## FeCoSn2(100) surface in P2/m, terminated by a half layer of Fe, with Co beneath
r2SCAN results
outward shift δz of outer Fe atoms with respect to mid-slab: -0.22 Å

## RhGe(101) surface in Pnma, Ge-terminated, with Ge and 2 Rh beneath
r2SCAN results
outward shift δz of outer Ge atoms with respect to mid-slab: -0.10 Å

## In4Se3(100) surface in Pnnm, InSe2-terminated, with InSe beneath
r²SCAN+rVV10 results
outward shift δz of outer In atoms with respect to mid-slab: -0.59 Å

## AlB2-type YB2(10-10) surface in P6/mmm, terminated by a half layer of Y, with B beneath
r2SCAN results
outward shift δz of outer Y atoms with respect to mid-slab: -0.01 Å

## Fe3Al2Si4(100) surface in Cmcm, Fe3Al2Si4-terminated, with Fe3Al2Si4 beneath
r2SCAN results
outward shift δz of outer Al atoms with respect to mid-slab: 0.02 Å

## YNiSi2 in Cmcm, (131) surface, ending in Ni over Si
r2SCAN results
outward shift δz of outer Ni atoms with respect to mid-slab: -0.32 Å

## Ti5O2(100) surface in C2/c, Ti-terminated, with O, Ti, Ti and Ti beneath
r2SCAN results
outward shift δz of outer Ti atoms with respect to mid-slab: -0.23 Å

## Sr2MgBiSb in Cmc21, (130) surface, ending in Sr over Mg
r²SCAN+rVV10 results
outward shift δz of outer Sr atoms with respect to mid-slab: -0.13 Å

## orthorhombic CuGeO3 in Pmma, (001) surface, ending in O over Ge and 2 O
r²SCAN+rVV10 results
outward shift δz of outer O atoms with respect to mid-slab: -0.04 Å

## V3GeN(130) surface in Cmcm, Ge-terminated, with 3 V beneath
r2SCAN results
outward shift δz of outer Ge atoms with respect to mid-slab: 0.16 Å

## tetragonal BaNi2As2(101) surface in I4/mmm, terminated by a half layer of Ba, with Ni beneath
r2SCAN results
outward shift δz of outer Ba atoms with respect to mid-slab: -0.21 Å

## Sr2GaNbO6(100) surface in I4/m, terminated by 2 O, with Sr2GaNbO2 beneath
r2SCAN results
outward shift δz of outer O atoms with respect to mid-slab: -0.19 Å

## Tl2CS3(11-1) surface in C2/c, S-terminated, with TlS beneath
r²SCAN+rVV10 results
outward shift δz of outer S atoms with respect to mid-slab: -0.03 Å

## ScTa4C5 in R-3m, (0001) surface, ending in half a plane of Sc over C
r2SCAN results
outward shift δz of outer Sc atoms with respect to mid-slab: -0.23 Å

## NbV2S(100) surface in Cmcm, NbV2S-terminated, with NbV2S beneath
r2SCAN results
outward shift δz of outer Nb atoms with respect to mid-slab: -0.25 Å
outward shift δz of outer S atoms with respect to mid-slab: 0.31 Å
outward shift δz of outer V atoms with respect to mid-slab: -0.16 Å

## ordered Zr2Ge0.5Si0.5(100) surface in P4/mcc, terminated by a half layer of Ge, with Zr beneath
r2SCAN results
outward shift δz of outer Ge atoms with respect to mid-slab: -0.14 Å

## MgNiO2 in I41/amd, (001) surface, ending in MgNiO2 over MgNiO2
r²SCAN+U results
outward shift δz of outer O atoms with respect to mid-slab: 0.01 Å
outward shift δz of outer Ni atoms with respect to mid-slab: -0.04 Å
outward shift δz of outer Mg atoms with respect to mid-slab: -0.02 Å

## SrPtAs(10-10) surface in P6_3/mmc, terminated by a half layer of Sr, with PtAs beneath
r2SCAN results
outward shift δz of outer Sr atoms with respect to mid-slab: -0.36 Å

## Sr3Ge2As4(100) surface in P2_1/c, terminated by Sr (out of SrGe), with a half layer of As, Ge, 2 Sr, Ge (out of SrGe) and As beneath
r²SCAN+rVV10 results
outward shift δz of outer Sr atoms with respect to mid-slab: -0.49 Å

## Ba(ClO4)2·3H2O(11-22) surface in P6_3/m, O-terminated, with a half layer of H and 2 O beneath
r2SCAN results
outward shift δz of outer O atoms with respect to mid-slab: 0.15 Å

## CuAuSe4(10-1) surface in P2_1/m, Se-terminated, with 2 Se beneath
r2SCAN results
outward shift δz of outer Se atoms with respect to mid-slab: 0.03 Å

## AgZn2InTe4(101) surface in I-42m, terminated by a half layer of Ag, with Te beneath
r²SCAN+rVV10 results
outward shift δz of outer Ag atoms with respect to mid-slab: -0.93 Å

## YScO3(10-10) surface in P6_3cm, O-terminated, with YScO, O and YScO3 beneath
r2SCAN results
outward shift δz of outer O atoms with respect to mid-slab: 0.00 Å

## LaMg2NbN4(010) surface in Pmn2_1, Mg2N2-terminated, with N beneath
r2SCAN results
outward shift δz of outer Mg atoms with respect to mid-slab: -0.24 Å
outward shift δz of outer N atoms with respect to mid-slab: -0.12 Å